Computed values

Formula	Space group	Case	Theory	Remark	Electron effective mass m* [m0]
monoclinic CdSnO3	No. 11	-	SCAN	-	0.22
monoclinic Li2LuBiTe4	No. 10	-	rMS-RPBEl	doubtful	0.23
trigonal HfZr2O6	No. 164	-	DFT-PBEsol	-	0.81
MnAlSi	I4mm	-	DFT-HSE06	-	0.93
rhombohedral Cs2RbGaF6	No. 148	-	DFT (LDA)	-	0.44
monoclinic C12H8AgN5O3	No. 5	at 4 GPa	DFT (LDA)	-	1.87
trigonal H2Ca2O3	No. 164	-1.6% uniaxial strain along [11-20]	r2SCAN+rVV10	-	0.52
monoclinic SrCaLa2Ag2Te6	No. 6	-	TM	-	0.39
monoclinic Pb2HgS2Cl2	No. 12	+1% biaxial strain in the (001) plane	DFT-r2SCAN	-	0.55
monoclinic Sr2CuAuO4	No. 12	-	MS-PBEl	-	1.60
monoclinic YAt2Br	No. 12	-	r2SCAN+rVV10	-	1.20
monoclinic LiBaMnS3	No. 11	-	DFT-r2SCAN	-	1.10
monoclinic LiAc2SbO6	No. 12	-	DFT-r2SCAN	-	0.55
SrAg6O4	Pnna	-	DFT-r2SCAN	-	1.10
hexagonal BaHTeI	No. 186	-	DFT (LDA)	doubtful: it relaxed to a cell whose proportions differ from the given one's by over 8%	0.47
hexagonal ThIn2F6	No. 189	-	DFT-r2SCAN	-	0.55